First-principles data

SCAN+rVV10 predicts that LiMgHgP (F-43m) has a volume of the unit cell of 282.2 Å³ and a number of atoms in the cell of 16.
DFT-LDA gives B1 CaSe a volume of the unit cell of 194.2 Å³ and a number of formula units Z of 4.
SevenNet-0+D3(BJ) (machine-learned potential) predicts that Bi₂Te₃ (R-3m) has a volume of the unit cell (hexagonal axes, Z = 3) of 502.4 Å³.
r2SCAN meta-GGA gives Ru₃VSc₂ (P6₃/mmc) a volume of the unit cell of 192.0 Å³ and a number of formula units Z of 2.